r²SCAN+rVV10 run on Cd₄KSbP₂ in R3̄m finished: electron DOS mass mde = 0.11 m₀, NC (300 K) = 9.3e+17 per cm³, splitting between the lowest and second-lowest conduction bands = 0.35 eV, effective mass (holes) = 0.45 m₀, hole DOS mass mdh = 1.1 m₀, effective valence band density of states (300 K) = 3.1e+19 per cm³
HSE06 run on CdPb₃S₄ in Imm2, (100) facet, film 4.1 angstroms in thickness finished: computed energy gap = 2.92 eV